Simulation summary

- VRhGa2 in P4/mmm: DFT-r2SCAN volume 14.2 Å³ per atom
- Cd3GeI8 in R-3m, +1% biaxial strain in the (0001) plane, other dimensions held: rMS-RPBEl computed smallest direct gap 2.532 eV
- AmTaF7 in P21/m: DFT-r2SCAN hole mass (along b) 30 m_e
- Sm3Os2O10 in P-1, 189Os Mössbauer spectrum: DFT-r2SCAN isomer shift against a source of ¹⁸⁹Ir (Os) -0.87 mm/s
- Cu2NiGeS4 in C2: r2SCAN shifted to the HSE06 gap computed onset above band gap 0.25 eV, onset of direct absorption at 10 per μm 1.58 eV, direct absorption at 589 nm 51 per μm, efficiency of an ideal solar cell 0.5 μm thick by direct absorption 25.4 %
- Sr2MgPtO6 in Fm-3m: DFT-r2SCAN (remark: With all its spins parallel, the crystal lies 15 meV per spin above this order in r2SCAN, which is far more than in the model. So its spins don't follow the model, and none of these values can be relied on) mean spins with what they induce (Pt) 1.61 μB
- Y2AlTe2Cl5 in C2/m: DFT-r2SCAN energy of formation -2.02 eV per atom
- Ta2VS6 in Cm: r2SCAN+rVV10 mean Bader basin volume (Ta) 12.2 Å³, mean Bader basin volume (V) 9.6 Å³, mean Bader basin volume (S) 23.1 Å³
- ScHfRuCo in P4mm: SevenNet-l3i5 (machine-learned potential) energy of formation -0.59 eV per atom
- rutile magnesium fluoride in P42/mnm: DFT-r2SCAN bulk over shear modulus 1.91, longitudinal sound speed 7.49 km/s, transverse sound speed 4.16 km/s, mean sound speed 4.64 km/s, Debye temperature 624 K, minimum lattice thermal conductivity 1.8 W/(m K) [experimental value: longitudinal speed of sound 7.4 km/s (rutile, polycrystal), transverse speed of sound 4.164 km/s (rutile, polycrystal, 298 K, ultrasonic pulse), Debye temperature 535 K (tetragonal, single crystal)]
- Cr2Ta2C3 in C2/m, +3% biaxial strain in the (010) plane: DFT-r2SCAN volume 11.3 Å³ per atom
- Ba2Mn2OSe2F2 in I4/mmm: DFT-r2SCAN rms displacement along one axis at 298 K (Ba) 0.096 Å, rms displacement along one axis at 298 K (Mn) 0.110 Å, rms displacement along one axis at 298 K (O) 0.117 Å, rms displacement along one axis at 298 K (Se) 0.097 Å, rms displacement along one axis at 298 K (F) 0.110 Å
- MgAuSb in F-43m, +2% biaxial strain in the (001) plane: DFT-r2SCAN density 8.280 g/cm³, mean distance to the nearest neighbour 2.818 Å, shortest distance from Au to its first shell of neighbours 2.818 Å, longest distance from Au to its first shell of neighbours 2.818 Å, strain normal to the (001) plane -2.468 %
- AgMg2AlSe4 in Pmn21: r2SCAN with spin-orbit coupling spin splitting at the valence edge in r2SCAN 0.000 meV, linear coefficient of the valence edge's spin splitting in r2SCAN 0.07 eV Å, share of Rashba's pattern in the valence edge's spins in r2SCAN 20 %, share of the valence edge's spins on one axis in r2SCAN 90 %, overall share of the valence edge's spins on one axis in r2SCAN 84 %
- BaY4Ag5 in P4/mmm: DFT-r2SCAN shear modulus 23.6 GPa, Young's modulus 62.4 GPa, Poisson ratio 0.32, density 6.74 g/cm³, hydrostatic bulk modulus 58.8 GPa, universal anisotropy index 0.16
- Li3AlF6 in Pna21, F vacancy, site 4a at 0.03 0.1 0.64: r2SCAN with HSE06 band edges zero phonon line (hole capture at charge 0) 7.52 eV, relaxation energy (hole capture at charge 0) 2.75 eV, mean phonon energy (hole capture at charge 0) 59 meV, lower bound on the Huang Rhys factor (hole capture at charge 0) 46.7, classical barrier to nonradiative capture (hole capture at charge 0) 2.07 eV, emission peak if radiative (hole capture at charge 0) 4.77 eV